First-principles data

[r2SCAN+rVV10] SnBi (space group C2/m, no. 12): unit cell volume = 243.2 Å³, number of formula units Z = 4, volume per atom = 30.40 Å³
[r2SCAN+rVV10] Na2In2SiS6 (space group Cc, no. 9): volume of the conventional unit cell (44 atoms) = 1079 Å³
[PET-MAD-S 1.6 (machine-learned potential)] ZnGaAl (space group P4mm, no. 99) (remark: doubtful: it relaxed to a cell whose proportions differ from the given one's by over 8%): cell volume (3 atoms) = 51.03 Å³, volume per atom = 17.01 Å³
[DFT-r2SCAN] CuFe3O5F (space group Pc, no. 7): cell volume = 202.6 Å³, number of atoms in the cell = 20
[DFT-r2SCAN] Zr5AgGa3 (space group P6_3/mcm, no. 193): cell volume (18 atoms) = 352.1 Å³
[DFT-r2SCAN] Mg2SeS (space group P-6m2, no. 187): unit cell volume = 76.04 Å³, number of formula units Z = 1
[DFT-r2SCAN] NbMo6 (space group R-3m): conventional cell volume (hexagonal axes) = 334.5 Å³, number of atoms in the cell = 21
[DFT (LDA)] Zr5TiN6 (space group C2/m): volume of the unit cell = 268.7 Å³, number of formula units Z = 2
[r2SCAN+SOC] AuGa4Sb (space group R-3m, no. 166): volume of the conventional unit cell (hexagonal axes) = 392.2 Å³, number of formula units Z = 3
[DFT-r2SCAN] Cs3GeI3Br2 (space group Amm2, no. 38): unit-cell volume (Z = 2) = 862.4 Å³
[SevenNet-l3i5 (machine-learned potential)] Ag3Al (space group I4/mmm): unit cell volume = 138.6 Å³, number of atoms in the cell = 8
[DFT-r2SCAN] LaTh3N5 (space group Cm, no. 8): unit cell volume (Z = 2) = 344.7 Å³, volume per atom = 19.15 Å³
[DFT-PBEsol] InGaAl2P2Sb2 (space group P2, no. 3): cell volume = 205.0 Å³, number of formula units Z = 1
[DFT (LDA)] BaLaCuO4 (space group I4mm, no. 107): volume of the unit cell = 187.2 Å³, number of formula units Z = 2
[LAK] K2RbBiCl6 (space group Fm-3m, no. 225): volume of the conventional unit cell (Z = 4) = 1517 Å³
[DFT-r2SCAN] SrZrTeO6 (space group P312): unit cell volume = 133.8 Å³, number of atoms in the cell = 9
[LAK] RhIr4Al5 (space group P4/mmm, no. 123): volume of the conventional unit cell (Z = 1) = 135.4 Å³
[DFT-PBE] Sc3Y2Al3N8 (space group Cm, no. 8): unit cell volume (32 atoms) = 371.2 Å³
[DFT-r2SCAN] LaTcAsO (space group P4/nmm, no. 129): unit cell volume (Z = 2) = 147.9 Å³
[DFT (LDA)] Rb3TeH (space group Pm-3m, no. 221): unit cell volume (Z = 1) = 157.8 Å³
[SevenNet-0 (machine-learned potential)] Sn3Ge (space group I-42d): cell volume = 423.3 Å³, number of formula units Z = 4, volume per atom = 26.46 Å³
[DFT-PBE] NaSb3O9 (space group P6/mmm, no. 191): unit cell volume = 193.6 Å³, number of formula units Z = 1, volume per atom = 14.89 Å³
[DFT-PBEsol] HfAg3 (space group P4/nmm): cell volume (Z = 2) = 143.4 Å³, volume per atom = 17.93 Å³
[DFT (LDA)] InGe (space group Fd-3m, no. 227): unit cell volume = 340.1 Å³, number of atoms in the cell = 16